triclinic K2SiS3 [#2] | HSE06 | volume 28.0 Å³/atom
SrLaAu [Cmcm] | r2SCAN | colour CIELAB (L*) 84 | colour CIELAB (a*) -2 | colour CIELAB (b*) 10 | colour CIELAB (C*) 11
rhombohedral W2CGe [#160] | PBEsol | lowest optical phonon at the zone centre (negative if imaginary) 95.82 cm⁻¹ | resistivity from phonons at 300 K (in the basal plane) 52.59 μΩ cm | resistivity from phonons at 300 K (along c) 62.83 μΩ cm | electron-phonon coupling constant λ 1.594 | electrons' mean free path at 300 K 1.788 nm
ScRhIr2B2 [Cmmm] | r2SCAN | field gradient Vzz (Sc) -0.39 ×10²¹ V/m² | field gradient's asymmetry (Sc) 0.70 | quadrupole coupling size (Sc) 2.10 MHz | highest NQR line (Sc) 0.426 MHz | field gradient Vzz (Rh) 1.59 ×10²¹ V/m²
orthorhombic CsAgMgS2 [#67] | r²SCAN+rVV10 | electron density of states mass 0.44 m_e | effective density of conduction states at 300 K 7.4e+18 per cm³ | distance to the next conduction band 0.50 eV | hole mass 0.79 m_e | hole density of states mass 2.0 m_e | effective density of valence states at 300 K 7.2e+19 per cm³
tetragonal MnIn3Br5 [#140] | r²SCAN+U+rVV10 | field gradient Vzz (Mn) -1.76 ×10²¹ V/m² | field gradient's asymmetry (Mn) 0.00 | quadrupole coupling size (Mn) 14.0 MHz | highest NQR line (Mn) 4.20 MHz
orthorhombic BaZnCl4 [#60] | r²SCAN+rVV10 | electrons per atom (filled shells, Ba 5p) 6.0 | band centre from the valence band top (filled shells, Ba 5p) -10.59 eV | electrons per atom (filled shells, Zn 3d) 10 | band centre from the valence band top (filled shells, Zn 3d) -4.81 eV | electrons per atom (filled shells, Cl 3p) 5.7 | band centre from the valence band top (filled shells, Cl 3p) -1.29 eV
Ti2VFe3 [P4/mmm] | r2SCAN | magnetisation 0.27 T | spin polarisation at Fermi level 4 %
tetragonal Pd5AlTe [#123] | r2SCAN | bulk modulus 142 GPa
orthorhombic ScCu2Ga2 [#71] | r2SCAN | nearest neighbours (Cu–Ga) 2.44 Å | nearest neighbours (Sc–Ga) 2.92 Å
rhombohedral Mo3Ru2 [#166] | MS-B86bl (remark: doubtful: it includes the strain energy of another functional's geometry) | formation energy 0.25 eV/atom
hexagonal ordered W0.75Mo0.25Se2 [#187] | r²SCAN+rVV10 | spontaneous polarisation 0.0 μC/cm²
tetragonal SrPd2GeSb [#129] | r2SCAN | nearest neighbours (Pd–Ge) 2.54 Å | nearest neighbours (Pd–Sb) 2.67 Å | nearest neighbours (Sr–Ge) 3.40 Å
orthorhombic Cd2AsSe4F [#58] | r²SCAN+rVV10 | density 5.42 g/cm³ | energy above competing phases 124 meV/atom | cohesive energy 2.84 eV/atom
CrPSeS3 [C2/m], at 300 K | r²SCAN+rVV10 | cubic forces at classical thermal displacements percent of harmonic 16 | four phonon percent of heat carrying phonons scattering 4 | tunnelling percent of conductivity 1
Sr3GeO [Pnma] | HSE06 | computed least direct gap 0.78 eV